Computed values

r2SCAN predicts that CaPdGa6 (space group P4/mmm, no. 123) has a width of hyperbolic range of 0.00 eV and a mean interband ε2 from 800 to 2500 nm of 33.
r2SCAN predicts that LaYAu2Ga2 (space group P-3m1, no. 164) has a width of hyperbolic range of 0.00 eV and a mean interband ε2 from 800 to 2500 nm of 30.
r2SCAN gives Ni3Te4 (space group C2/m, no. 12) a width of hyperbolic range of 0.00 eV and a mean interband ε2 from 800 to 2500 nm of 53.
r2SCAN gives LaThN2 (space group R-3m, no. 166) a width of hyperbolic range of 0.00 eV and a mean interband ε2 from 800 to 2500 nm of 4.0.
r2SCAN gives NiGe (space group P4/nmm, no. 129) a width of hyperbolic range of 0.00 eV and a mean interband ε2 from 800 to 2500 nm of 26.
r2SCAN predicts that Cu8Ge (space group I4/mmm, no. 139) has a width of hyperbolic range of 0.00 eV and a mean interband ε2 from 800 to 2500 nm of 41.
r2SCAN gives MgAg7Zn2Sb2 (space group Cmmm, no. 65) a width of hyperbolic range of 0.00 eV and a mean interband ε2 from 800 to 2500 nm of 48.
r2SCAN gives Y2AgAu3Al4 (space group P-4m2) a width of hyperbolic range of 0.00 eV and a mean interband ε2 from 800 to 2500 nm of 28.
r2SCAN gives Nb14MoRu (space group Cmmm, no. 65) a width of hyperbolic range of 0.00 eV and a mean interband ε2 from 800 to 2500 nm of 43.
r2SCAN predicts that ScNi2Zn4 (space group I4/mmm, no. 139) has a width of hyperbolic range of 0.00 eV and a mean interband ε2 from 800 to 2500 nm of 35.
r2SCAN predicts that Mg6RhBi2 (space group P-62m) has a width of hyperbolic range of 0.00 eV and a mean interband ε2 from 800 to 2500 nm of 22.
r2SCAN gives Au3GaSb (space group P21/m) a width of hyperbolic range of 0.00 eV and a mean interband ε2 from 800 to 2500 nm of 36.
r2SCAN gives Ba2Pd3Sn4Bi (space group P-4m2) a width of hyperbolic range of 0.00 eV and a mean interband ε2 from 800 to 2500 nm of 36.
r2SCAN gives NiIr2Zn3 (space group Cmmm, no. 65) a width of hyperbolic range of 0.00 eV and a mean interband ε2 from 800 to 2500 nm of 22.
r2SCAN predicts that Sr2PtGa3 (space group Fmmm) has a width of hyperbolic range of 0.00 eV and a mean interband ε2 from 800 to 2500 nm of 34.
r2SCAN gives Sr2Pt2Zn (space group Immm) a width of hyperbolic range of 0.00 eV and a mean interband ε2 from 800 to 2500 nm of 18.
r2SCAN predicts that LaCu3Si (space group Cmcm) has a width of hyperbolic range of 0.00 eV and a mean interband ε2 from 800 to 2500 nm of 41.
r2SCAN gives BaTl4 (space group C2/m, no. 12) a width of hyperbolic range of 0.00 eV and a mean interband ε2 from 800 to 2500 nm of 51.
r2SCAN gives SrAuAl2 (space group Cmcm, no. 63) a width of hyperbolic range of 0.00 eV and a mean interband ε2 from 800 to 2500 nm of 26.
r2SCAN predicts that Rh5GaAl2 (space group Pbam) has a width of hyperbolic range of 0.00 eV and a mean interband ε2 from 800 to 2500 nm of 53.
r2SCAN+rVV10 gives Ca2CuSi (space group R3m, no. 160) a width of hyperbolic range of 0.00 eV and a mean interband ε2 from 800 to 2500 nm of 26.
r2SCAN predicts that SrCaAl (space group Cmcm, no. 63) has a width of hyperbolic range of 0.00 eV and a mean interband ε2 from 800 to 2500 nm of 29.
r2SCAN gives ScRh4 (space group I4/m) a width of hyperbolic range of 0.00 eV and a mean interband ε2 from 800 to 2500 nm of 73.
r2SCAN predicts that NbSe4 (space group P4/mcc, no. 124) has a width of hyperbolic range of 0.33 eV and a mean interband ε2 from 800 to 2500 nm of 4.8.
r2SCAN gives CaPtZn2 (space group Pnma) a width of hyperbolic range of 0.00 eV and a mean interband ε2 from 800 to 2500 nm of 36.
r2SCAN predicts that V6C3N (space group R3, no. 146) has a width of hyperbolic range of 0.00 eV and a mean interband ε2 from 800 to 2500 nm of 48.
r2SCAN gives Ac3AgHg2 (space group Cmmm, no. 65) a width of hyperbolic range of 0.00 eV and a mean interband ε2 from 800 to 2500 nm of 33.
r2SCAN+rVV10 predicts that ThSiTe (space group I4/mmm, no. 139) has a width of hyperbolic range of 0.58 eV and a mean interband ε2 from 800 to 2500 nm of 5.5.
r2SCAN predicts that Ca2RhCu (space group P2_1/m, no. 11) has a width of hyperbolic range of 0.00 eV and a mean interband ε2 from 800 to 2500 nm of 29.
r2SCAN predicts that Na2ZnF5 (space group Immm, no. 71) has a width of hyperbolic range of 0.78 eV and a mean interband ε2 from 800 to 2500 nm of 1.9.
r2SCAN predicts that Y2Pd3Ge5 (space group Ibam, no. 72) has a width of hyperbolic range of 0.00 eV and a mean interband ε2 from 800 to 2500 nm of 41.
r2SCAN+rVV10 predicts that La4AsTeSe2 (space group P2/m) has a width of hyperbolic range of 0.00 eV and a mean interband ε2 from 800 to 2500 nm of 11.